{"compound": "strontium aluminum fluoride", "space_group": "P21/c", "method": "DFT (r2SCAN)", "elastic shear modulus [GPa]": 36, "tensile modulus [GPa]": 92}
{"compound": "Y2BiAs", "space_group": "R-3m", "method": "r2SCAN+rVV10", "main component Vzz of the EFG tensor at Y [×10²¹ V/m²]": 0.10, "ηQ(Y)": 0.00, "main component Vzz of the EFG tensor at Bi [×10²¹ V/m²]": -1.51, "ηQ(Bi)": 0.00, "unsigned quadrupole coupling constant (QCC) of Bi [MHz]": 15.4, "highest Bi NQR frequency [MHz]": 2.57}
{"compound": "C16H16HgN2O8S2", "space_group": "P-1", "method": "r2SCAN+rVV10", "ΔHf [eV per atom]": -0.17}
{"compound": "KAsS2", "space_group": "P-3m1", "method": "DFT-LDA", "directionally averaged hole effective mass (harmonic mean) [m0]": 0.822, "shear modulus (VRH average) [GPa]": 31.80, "VRH Young's modulus [GPa]": 80.04, "elastic stiffness c11 [GPa]": 97.89, "elastic stiffness c12 [GPa]": 33.99}
{"compound": "AuAlO2", "space_group": "Pna21", "method": "SevenNet-0 (machine-learned potential)", "bulk elastic modulus [GPa]": 46}
{"compound": "MnGa3Nb11WO36", "space_group": "P1", "method": "DFT (r2SCAN)", "D_calc [g/cm3]": 5.54, "formation energy with respect to competing phases [meV/atom]": 80}
{"compound": "Sn4SiGe5", "space_group": "R3m", "system": "at 0.5 GPa", "method": "DFT (PBEsol)", "electronic DOS in a window of about ±0.2 eV centered on the Fermi energy [states/eV per atom]": 0.116}
{"compound": "Fe3Co", "space_group": "P4/mmm", "method": "DFT (r2SCAN)", "mean atoms-in-molecules (AIM) basin volume for Fe [Å^3]": 11.3, "mean atoms-in-molecules (AIM) basin volume for Co [Å^3]": 12.0}
{"compound": "Rb2NaCu2Cl6", "space_group": "C2/m", "method": "r2SCAN+rVV10", "ΔHf [eV per atom]": -1.54}
{"compound": "LiScRhH6", "space_group": "F-43m", "method": "DFT (r2SCAN)", "ΔHf [eV per atom]": -0.48}
{"compound": "K3AuI2", "space_group": "I4/mmm", "method": "HISS+SOC", "calculated band gap Eg [eV]": 3.43}
{"compound": "LuY3O6", "space_group": "C2", "method": "DFT (r2SCAN)", "pressure coefficient of the band gap dE_g/dP [meV/GPa]": 20.7, "calculated slope of Eg versus the natural logarithm of volume [eV]": -3.16, "calculated derivative of the smallest direct gap with respect to ln V [eV]": -3.16, "bulk modulus under hydrostatic loading [GPa]": 153}